DFT results

Formula & Space group & Method & Result \\
\hline
KI$_2$ & C2/m & r2SCAN & volume of the unit cell (12 atoms) 603.9 Å³ \\
Ga$_6$P$_5$As & R3 & GFN1-xTB (tight binding) & volume of the unit cell (hexagonal axes, 36 atoms) 817.6 Å³; volume per atom 22.71 Å³ \\
Hf3Sb & P63/mmc & PET-OMAD-S (machine-learned potential) & volume of the unit cell 167.2 Å³; number of formula units Z 2 \\
ordered Hf$_{0.5}$Ti$_{0.5}$O$_2$ & I4$_1$/amd & PBEsol & volume of the unit cell 238.3 Å³; number of atoms in the cell 24 \\
Li$_2$RaSiSe$_4$ & I$\bar{4}$2m & HSE06 & volume of the unit cell (Z = 2) 417.6 Å³ \\
La2C2Te & C2/c & r2SCAN+rVV10 & volume of the unit cell (20 atoms) 473.4 Å³ \\
CsKPdF$_6$ & F$\bar{4}$3m & PET-MAD-S 1.6 (machine-learned potential) & volume of the unit cell (36 atoms) 651.6 Å³ \\
AuBiS$_2$ & P3m1 & PET-OMAD-S (machine-learned potential) & volume of the unit cell (4 atoms) 104.6 Å³ \\
InGaNAs & Pmc2$_1$ & PET-OMat-S (machine-learned potential) & volume of the unit cell 155.1 Å³; number of formula units Z 2 \\
AgBrCl & P2$_1$/m & HSE06+D3(BJ) & volume of the unit cell (6 atoms) 149.8 Å³; volume per atom 24.97 Å³ \\
potassium metathioborate (KBS$_2$) & C2/c & r2SCAN & volume of the unit cell 356.2 Å³; number of formula units Z 4 \\
YTiBr$_6$ & Fm$\bar{3}$m & PBEsol & volume of the unit cell (Z = 4) 1179 Å³ \\
V6MnGe & Pmna & r2SCAN & volume of the unit cell (16 atoms) 209.4 Å³; volume per atom 13.09 Å³ \\
Li2CO3 & C2221 & PBE0 & volume of the unit cell 237.8 Å³; number of formula units Z 4 \\
CaZn$_2$In & P4/mmm & LDA & volume of the unit cell 79.44 Å³; number of formula units Z 1 \\
Sc2GaN3 & I4/mmm & PBEsol & volume of the unit cell (12 atoms) 128.5 Å³ \\
ZrTi$_2$Ni$_2$Pd$_2$As$_4$ & Pm & r2SCAN & volume of the unit cell (11 atoms) 178.1 Å³ \\
AlGa4N3As2 & P1 & PET-OMat-S+D3(BJ) (machine-learned potential) & volume of the unit cell (Z = 1) 149.8 Å³; volume per atom 14.98 Å³ \\
SrMg2InGe & I4mm & PET-OMAD-S (machine-learned potential) & volume of the unit cell (10 atoms) 249.4 Å³ \\
CVMo & P2/m & HSEsol & volume of the unit cell (Z = 2) 67.25 Å³ \\
SnGeTe$_2$ & P4/mmm & RPBE & volume of the unit cell 123.4 Å³; number of formula units Z 1; volume per atom 30.86 Å³ \\
BaCa$_3$S$_4$ & Pm$\bar{3}$m & AM05 & volume of the unit cell 205.3 Å³; number of formula units Z 1 \\
HfZrN2 & Pmmn & SevenNet-0 (machine-learned potential) & volume of the unit cell 95.95 Å³; number of atoms in the cell 8 \\
Fe$_3$Se$_8$ & R$\bar{3}$ & r2SCAN & volume of the unit cell (hexagonal axes) 690.7 Å³; number of atoms in the cell 33; volume per atom 20.93 Å³ \\